r²SCAN run on Sc5MgAu4 [P4/mmm, no. 123] finished: absorptive part of the interband relative permittivity at 0.5 eV = 68, absorptive part of the interband relative permittivity at 0.75 eV = 33, absorptive part of the interband relative permittivity at 1 eV = 16, absorptive part of the interband relative permittivity at 1.25 eV = 12, absorptive part of the interband relative permittivity at 1.5 eV = 11, absorptive part of the interband relative permittivity at 2 eV = 8.2
r²SCAN run on LaOS [I4/mmm] finished: magnitude of the O quadrupole coupling constant = 0.607 MHz, highest-frequency O NQR line = 0.182 MHz, Vzz at the S nucleus = 26.6 ×10²¹ V/m², asymmetry parameter of the electric field gradient at S = 0.00, magnitude of the S quadrupole coupling constant = 44.7 MHz, highest-frequency S NQR line = 22.3 MHz